First-principles data

| Crystal | Symmetry | Theory | Cell volume [Å³] | Number of atoms in the cell | Volume per atom [Å³] |
|---|---|---|---|---|---|
| TiVCu2 | No. 25 | optB86b-vdW | 52.89 | 4 | 13.22 |